compound	space group	method	result
Mn13Pd7Zn	C2	r2SCAN	unit-cell volume 618.2 Å³; number of formula units Z 2
Ti3VRh2	P4/mmm	r2SCAN	unit-cell volume (Z = 1) 89.22 Å³; volume per atom 14.87 Å³
TiTaRe2	Pmmm	PET-OMAD-S (machine-learned potential)	unit-cell volume (Z = 1) 61.29 Å³
Ni3Ru5Ge2Si2	Pm	PBEsol	unit-cell volume 149.4 Å³; number of formula units Z 1
Cd2ZnCl6	P-3m1	r²SCAN+D3(BJ)	unit-cell volume (Z = 1) 210.4 Å³
Sc2InN3	P-3m1	LDA	unit-cell volume (Z = 1) 67.58 Å³
FeAu3	P4/mmm	r2SCAN	unit-cell volume (Z = 1) 65.52 Å³
Ti5MnCo4	P4/mmm	r2SCAN	unit-cell volume 132.2 Å³; number of formula units Z 1
ZnSc2SnN4	I-4	r2SCAN	unit-cell volume 223.5 Å³; number of atoms in the cell 16
Cs3Bi2Cl9	R-3m	r²SCAN+rVV10	unit-cell volume (hexagonal axes, 42 atoms) 1352 Å³
USb2	P4/nmm	PBEsol	unit-cell volume (Z = 2) 154.0 Å³; volume per atom 25.66 Å³
HfSnO4	P2_1/c	PET-OMAD-S (machine-learned potential)	unit-cell volume (12 atoms) 147.6 Å³; volume per atom 12.30 Å³
LaCrGe3	P6_3/mmc	PBEsol	unit-cell volume 183.7 Å³; number of formula units Z 2
Cr3AlB4	Pmmm	PBEsol	unit-cell volume 68.10 Å³; number of atoms in the cell 8; volume per atom 8.512 Å³
NiSe	P6_3/mmc	r2SCAN	unit-cell volume 194.6 Å³; number of formula units Z 6
YScAl2O6	Pmn2_1	r2SCAN	unit-cell volume (20 atoms) 195.0 Å³; volume per atom 9.750 Å³
Sc2PbC	R-3m	PBEsol	unit-cell volume (hexagonal axes) 220.1 Å³; number of formula units Z 3
Ruddlesden-Popper Sr2TiO4	I4/mmm	PBE0	unit-cell volume 188.9 Å³; number of atoms in the cell 14; volume per atom 13.49 Å³
W3GeSi5	Cm	PET-MAD-S 1.6 (machine-learned potential)	unit-cell volume 245.1 Å³; number of formula units Z 2
KNbO3	R3m	r2SCAN	unit-cell volume (hexagonal axes, 15 atoms) 416.4 Å³; volume per atom 27.76 Å³
Cu2AgTeS3Cl	Cm	PBE	unit-cell volume 354.6 Å³; number of atoms in the cell 16
InGa2Te2Se	Cm	r²SCAN+D3(BJ)	unit-cell volume (Z = 4) 731.8 Å³; volume per atom 30.49 Å³
As2TeSe2	C2/m	r2SCAN	unit-cell volume 552.4 Å³; number of atoms in the cell 20; volume per atom 27.62 Å³
ZrGa2F8	C2/m	HSE06	unit-cell volume (22 atoms) 319.4 Å³; volume per atom 14.52 Å³